Calculated properties

r2SCAN+rVV10 shifted to the HSE06 gap predicts that Cl₆CsMgSm [#149] (remark: 4f levels left out) has a direct absorption onset at α = 1 μm⁻¹ of 6.58 eV, a calculated E_onset − Eg of 0.06 eV, a direct absorption onset at α = 10 μm⁻¹ of 6.69 eV, a direct absorption coefficient at 589 nm of 0.00 per μm and an ideal solar cell efficiency η (thickness L = 0.5 μm, direct absorption) of 0.0 %.

DFT (r2SCAN) gives Au₄O₄Zr [#1] a crystallographic density Dx of 12.12 g cm⁻³, an energy relative to the most stable decomposition products of 62 meV per atom and a density of states at the Fermi energy of 0.13 per eV per atom.

r2SCAN+rVV10 gives CuF₅Rh [#15] a hole DOS effective mass of 12 m_0, a NV (300 K) of 9.9e+20 cm^-3 and an energy separation to the next valence band of the same spin of 0.01 eV.

SCAN+rVV10 predicts that In3GaSbPAs2 [Cm] has a mean atomic volume of 27.4 Å^3/atom.

DFT (r2SCAN) gives Au₆HfMg [#12] a Mg-site Vzz of 0.45 ×10²¹ V/m², a Mg quadrupolar asymmetry parameter ηQ of 0.01, a magnitude of the Mg quadrupole coupling constant of 2.16 MHz, a highest nuclear quadrupole resonance frequency of magnesium of 0.648 MHz, a Hf-site Vzz of 5.13 ×10²¹ V/m² and a Hf quadrupolar asymmetry parameter ηQ of 0.78.

hybrid DFT (HSE06) predicts that NaO₈P₃ [#12] has a calculated band gap of 6.80 eV.

DFT (r2SCAN) gives BaAu2Sn2 [P4/nmm] a plasma frequency of 4.89 eV, a root-mean-square Fermi velocity of 7.74 ×10⁵ m/s, a ρ0λ product of 16.5 ×10⁻¹⁶ Ω m², a lowest free-carrier plasma energy of 3.54 eV, a maximum plasma frequency of 5.44 eV and a ρλ along the most favorable axis of 13.2 ×10⁻¹⁶ Ω m².

r2SCAN+D3(BJ) predicts that ordered W₀.₅Mo₀.₅S₁.₂₅Te₀.₇₅ [#156] (ε = -2.4% along [11-20], all other strain components zero) has an average nearest-neighbor distance of 2.477 Å, a minimum distance from W to its nearest neighbors of 2.402 Å and a longest W bond length in the first coordination shell of 2.710 Å.